Rh2ZnSn2 in P4/mbm by r2SCAN → C_abs/V of a small sphere in water (400–700 nm) 17 μm²/μm³, C_abs/V of a small sphere in water (700–1350 nm) 5.9 μm²/μm³
Ti₂WC₃ in C2/m by r2SCAN → C_abs/V of a small sphere in water (400–700 nm) 12 μm²/μm³, C_abs/V of a small sphere in water (700–1350 nm) 8.9 μm²/μm³
Ga₃Ge in I4/mmm by r2SCAN → C_abs/V of a small sphere in water (400–700 nm) 3.0 μm²/μm³, C_abs/V of a small sphere in water (700–1350 nm) 1.0 μm²/μm³
TaRh₂Pt in P4/mmm by r2SCAN → C_abs/V of a small sphere in water (400–700 nm) 6.1 μm²/μm³, C_abs/V of a small sphere in water (700–1350 nm) 3.3 μm²/μm³
Ti₂TaCo₃ in P4/mmm by r2SCAN → C_abs/V of a small sphere in water (400–700 nm) 8.4 μm²/μm³, C_abs/V of a small sphere in water (700–1350 nm) 5.8 μm²/μm³
La₂ScPd₄Al₃ in P-4m2 by r2SCAN → C_abs/V of a small sphere in water (400–700 nm) 25 μm²/μm³, C_abs/V of a small sphere in water (700–1350 nm) 5.8 μm²/μm³
Pd2NbGa in P4/mmm by r2SCAN → C_abs/V of a small sphere in water (400–700 nm) 17 μm²/μm³, C_abs/V of a small sphere in water (700–1350 nm) 5.3 μm²/μm³
TiCoAl₂ in P4/mmm by r2SCAN → C_abs/V of a small sphere in water (400–700 nm) 15 μm²/μm³, C_abs/V of a small sphere in water (700–1350 nm) 6.4 μm²/μm³